Calculated properties

Q: What does r²SCAN+rVV10 give for CrBa₅N₅ (No. 12)?
A: The volume of the conventional unit cell (44 atoms) is 1074 Å³ and the volume per atom is 24.41 Å³.